DFT results

With PET-OMat-S (machine-learned potential), we obtain for WNb5 [C2/m] a minimum optical phonon frequency ω_min at the Γ point (imaginary modes negative) of 120.7 1/cm.
Calculations on Cu₄Hg₂SiGeS₈ [Pm] (+1% [100] uniaxial strain, lateral dimensions fixed) with DFT (PBEsol) yield a minimum optical phonon frequency ω_min at the Γ point (imaginary modes negative) of 33.89 1/cm.
With MACE-MPA-0 (machine-learned potential), we obtain for Ba₂Ag₂Bi₂Se₃S₃ [Pm] a minimum optical phonon frequency ω_min at the Γ point (imaginary modes negative) of 25.63 1/cm.
With DFT (PBEsol), we obtain for Ti₂NiAu [P4mm] a minimum optical phonon frequency ω_min at the Γ point (imaginary modes negative) of 129.6 1/cm.
Calculations on η-AuSn₄ [Ccce] with r2SCAN meta-GGA yield a minimum optical phonon frequency ω_min at the Γ point (imaginary modes negative) of 32.15 1/cm.
With PET-OMAD-S (machine-learned potential), we obtain for HgTl₂PbCl₄ [C2/m] a minimum optical phonon frequency ω_min at the Γ point (imaginary modes negative) of 13.25 1/cm.
Calculations on Cd₄SeTe₃ [P3m1] with DFT (PBEsol) yield a minimum optical phonon frequency ω_min at the Γ point (imaginary modes negative) of 23.38 1/cm, an isotropic average of the lattice thermal conductivity tensor at room temperature of 3.914 W m-1 K-1, a κph(300 K) perpendicular to the c axis of 3.950 W m-1 K-1, a c-axis lattice thermal conductivity at room temperature of 3.841 W m-1 K-1 and a directionally averaged lattice thermal conductivity at room temperature without isotope scattering of 3.963 W m-1 K-1.
With DFT (PBEsol), we obtain for SrSnCl₆ [Fm3̄m] a minimum optical phonon frequency ω_min at the Γ point (imaginary modes negative) of -45.94 1/cm.
Calculations on Nb₃Pt₂ [I4/mmm] with DFT (PBEsol) yield a minimum optical phonon frequency ω_min at the Γ point (imaginary modes negative) of 74.55 1/cm.
Calculations on MgCu₄Zn [F4̄3m] with PET-OMat-S (machine-learned potential) yield a minimum optical phonon frequency ω_min at the Γ point (imaginary modes negative) of 74.06 1/cm.
With DFT (PBEsol), we obtain for CsTlBa₂Br₆ [R3] a minimum optical phonon frequency ω_min at the Γ point (imaginary modes negative) of 31.17 1/cm, an average electronic part of the relative permittivity of 3.083, a long-wavelength index of refraction (isotropic average) of 1.756 and a Δn (ne − no) of -0.024.
Calculations on NbOClBr₂ [C2] (under uniaxial strain of -0.8% in the [100] direction) with r2SCAN+D3(BJ) yield a minimum optical phonon frequency ω_min at the Γ point (imaginary modes negative) of 39.50 1/cm.
Calculations on Ti₃SiO [Cmcm] with DFT (PBEsol) yield a minimum optical phonon frequency ω_min at the Γ point (imaginary modes negative) of 171.2 1/cm.
Calculations on W₃S₈O [Cmmm] (under 4 GPa) with MACE-MPA-0 (machine-learned potential) yield a minimum optical phonon frequency ω_min at the Γ point (imaginary modes negative) of -468.5 1/cm.
With PET-OMAD-S (machine-learned potential), we obtain for Y₄Cu₄O₄SSe₃ [P4mm] a minimum optical phonon frequency ω_min at the Γ point (imaginary modes negative) of 55.73 1/cm.
Calculations on Na2Ca2SbBi [P4mm] with SevenNet-0 (machine-learned potential) yield a minimum optical phonon frequency ω_min at the Γ point (imaginary modes negative) of -28.99 1/cm.
With DFT-LDA, we obtain for BaTa2O6 [P4/mmm] (on the lattice of SrTa2O6) a minimum optical phonon frequency ω_min at the Γ point (imaginary modes negative) of 73.46 1/cm.
Calculations on Ga6AsBi5 [R3] with PET-OMAD-S (machine-learned potential) yield a minimum optical phonon frequency ω_min at the Γ point (imaginary modes negative) of 27.70 1/cm.
With r2SCAN meta-GGA, we obtain for FePbF₆ [R3̄] a minimum optical phonon frequency ω_min at the Γ point (imaginary modes negative) of -29.64 1/cm.
With r2SCAN meta-GGA, we obtain for InAuSb₂ [Pmm2] (remark: doubtful: the cells may differ in a second way, such as a distortion that only some of them made, so their differences needn't come from the stated change) a minimum optical phonon frequency ω_min at the Γ point (imaginary modes negative) of 49.03 1/cm.
With PBEsol+D3(BJ), we obtain for hexagonal close-packed argon (under 2 GPa) a minimum optical phonon frequency ω_min at the Γ point (imaginary modes negative) of 57.03 1/cm.
Calculations on MoNiAs [P6̄2m] with MACE-MPA-0 (machine-learned potential) yield a minimum optical phonon frequency ω_min at the Γ point (imaginary modes negative) of 73.73 1/cm.
With DFT (PBEsol), we obtain for NaSr2InI2Br4 [P1] a minimum optical phonon frequency ω_min at the Γ point (imaginary modes negative) of 29.46 1/cm, an average electronic part of the relative permittivity of 3.577 and a long-wavelength index of refraction (isotropic average) of 1.891.
With rVV10, we obtain for InAlGa2TeSe3 [Cm] (+1.6% biaxial strain in the (100) plane) a minimum optical phonon frequency ω_min at the Γ point (imaginary modes negative) of 44.46 1/cm.